r²SCAN predicts that the iridium platinum oxide IrPtO4 in #65 has a volume of the conventional unit cell of 129.3 Å³ and a number of formula units Z of 2.
r2SCAN+rVV10 predicts that the cesium lanthanum indium iodide CsLaIn4I8 in #1 has a cell volume of 563.8 Å³ and a number of formula units Z of 1.
AM05 gives bcc barium a cell volume V (2 atoms) of 122.1 Å³.
GGA-PBEsol predicts that hcp platinum in #194 has a unit-cell volume of 30.26 Å³ and a number of atoms in the cell of 2.
r²SCAN predicts that Ta5CoSi2 in P-4m2 has a unit cell volume of 124.8 Å³ and a number of formula units Z of 1.
GFN1-xTB (tight binding) gives CoPtNi6Si8 in Pm (remark: doubtful: it relaxed to a cell whose proportions differ from the given one's by over 8%) a volume of the unit cell of 222.5 Å³, a number of formula units Z of 1 and a volume per atom of 13.91 Å³.
rev-vdW-DF2 predicts that GeSb2Se2Te2 in R3m has a cell volume (hexagonal axes, 21 atoms) of 581.0 Å³.
LDA predicts that CrMo4 intermetallic in #166 has a volume of the conventional unit cell (hexagonal axes, Z = 3) of 215.7 Å³ and a volume per atom of 14.38 Å³.